{"compound": "RbGdTe4", "space_group": "P4/nbm", "method": "r2SCAN+rVV10 shifted to the HSE06 gap", "calculated onset above band gap [eV]": 0.97, "onset of direct absorption at 10 per μm [eV]": 1.89, "direct absorption at 589 nm [per μm]": 16, "efficiency of an ideal solar cell 0.5 μm thick by direct absorption [%]": 11.4}
{"compound": "CrV(PO4)2", "space_group": "P1", "method": "r2SCAN+U shifted to the HSE06 gap", "calculated onset above band gap [eV]": 0.05, "onset of direct absorption at 10 per μm [eV]": 3.89, "direct absorption at 589 nm [per μm]": 0.00, "efficiency of an ideal solar cell 0.5 μm thick by direct absorption [%]": 10.9}
{"compound": "triclinic FeMo3S4", "space_group": "P-1", "method": "r2SCAN shifted to the HSE06 gap", "calculated onset above band gap [eV]": 0.06, "onset of direct absorption at 10 per μm [eV]": 1.35, "direct absorption at 589 nm [per μm]": 28, "efficiency of an ideal solar cell 0.5 μm thick by direct absorption [%]": 31.2}
{"compound": "K3NaPa2Te6", "space_group": "C2/m", "method": "r2SCAN+rVV10 shifted to the HSE06 gap", "calculated onset above band gap [eV]": 0.04, "onset of direct absorption at 10 per μm [eV]": 3.78, "direct absorption at 589 nm [per μm]": 0.00, "efficiency of an ideal solar cell 0.5 μm thick by direct absorption [%]": 5.9}
{"compound": "triclinic CsPuH2Cl8", "space_group": "P-1", "method": "r2SCAN+rVV10 shifted to the HSE06 gap", "calculated onset above band gap [eV]": 0.36, "onset of direct absorption at 10 per μm [eV]": 2.89, "direct absorption at 589 nm [per μm]": 0.00, "efficiency of an ideal solar cell 0.5 μm thick by direct absorption [%]": 8.3}
{"compound": "Rb2CeTe3", "space_group": "C2/m", "method": "r2SCAN shifted to the HSE06 gap + spin-orbit coupling", "calculated onset above band gap [eV]": 0.02, "onset of direct absorption at 10 per μm [eV]": 1.59, "direct absorption at 589 nm [per μm]": 27, "efficiency of an ideal solar cell 0.5 μm thick by direct absorption [%]": 32.5}
{"compound": "Rb2PbCd2Te4", "space_group": "C2/m", "method": "r2SCAN+rVV10 shifted to the HSE06 gap", "calculated onset above band gap [eV]": 0.55, "onset of direct absorption at 10 per μm [eV]": 2.92, "direct absorption at 589 nm [per μm]": 0.051, "efficiency of an ideal solar cell 0.5 μm thick by direct absorption [%]": 11.7}
{"compound": "monoclinic KNaNpSe3", "space_group": "P21/m", "method": "r2SCAN+rVV10 shifted to the HSE06 gap", "calculated onset above band gap [eV]": 0.17, "onset of direct absorption at 10 per μm [eV]": 2.61, "direct absorption at 589 nm [per μm]": 2.4, "efficiency of an ideal solar cell 0.5 μm thick by direct absorption [%]": 22.4}
{"compound": "tetragonal CsPbBrCl2", "space_group": "P4/mbm", "method": "r2SCAN+rVV10 shifted to the HSE06 gap", "calculated onset above band gap [eV]": 0.05, "onset of direct absorption at 10 per μm [eV]": 3.53, "direct absorption at 589 nm [per μm]": 0.00, "efficiency of an ideal solar cell 0.5 μm thick by direct absorption [%]": 8.9}
{"compound": "C30H40FeN2S6", "space_group": "P-1", "method": "r2SCAN+rVV10 shifted to the HSE06 gap", "calculated onset above band gap [eV]": 0.86, "onset of direct absorption at 10 per μm [eV]": 2.76, "direct absorption at 589 nm [per μm]": 0.00, "efficiency of an ideal solar cell 0.5 μm thick by direct absorption [%]": 2.6}
{"compound": "orthorhombic CsNaPtP2", "space_group": "Cmcm", "method": "r2SCAN+rVV10 shifted to the HSE06 gap", "calculated onset above band gap [eV]": 0.19, "onset of direct absorption at 10 per μm [eV]": 1.51, "direct absorption at 589 nm [per μm]": 30, "efficiency of an ideal solar cell 0.5 μm thick by direct absorption [%]": 25.8}
{"compound": "orthorhombic CsKTlSb", "space_group": "Amm2", "method": "r2SCAN shifted to the HSE06 gap + spin-orbit coupling", "calculated onset above band gap [eV]": 0.08, "onset of direct absorption at 10 per μm [eV]": 1.31, "direct absorption at 589 nm [per μm]": 23, "efficiency of an ideal solar cell 0.5 μm thick by direct absorption [%]": 15.3}
{"compound": "orthorhombic TaCu3Po2Se2", "space_group": "Cmm2", "method": "r2SCAN+rVV10 shifted to the HSE06 gap", "calculated onset above band gap [eV]": 0.64, "onset of direct absorption at 10 per μm [eV]": 2.41, "direct absorption at 589 nm [per μm]": 0.73, "efficiency of an ideal solar cell 0.5 μm thick by direct absorption [%]": 13.2}
{"compound": "monoclinic BaPd2F8", "space_group": "C2/m", "method": "r2SCAN shifted to the HSE06 gap", "calculated onset above band gap [eV]": 0.09, "onset of direct absorption at 10 per μm [eV]": 3.34, "direct absorption at 589 nm [per μm]": 0.00, "efficiency of an ideal solar cell 0.5 μm thick by direct absorption [%]": 2.2}
{"compound": "orthorhombic RbY2Cu3S5", "space_group": "Cmcm", "method": "r2SCAN shifted to the HSE06 gap", "calculated onset above band gap [eV]": 0.30, "onset of direct absorption at 10 per μm [eV]": 3.06, "direct absorption at 589 nm [per μm]": 0.00, "efficiency of an ideal solar cell 0.5 μm thick by direct absorption [%]": 8.4}
{"compound": "tetragonal Rb2TlBiO4", "space_group": "I-4", "method": "r2SCAN shifted to the HSE06 gap", "calculated onset above band gap [eV]": 0.49, "onset of direct absorption at 10 per μm [eV]": 2.38, "direct absorption at 589 nm [per μm]": 0.00, "efficiency of an ideal solar cell 0.5 μm thick by direct absorption [%]": 11.1}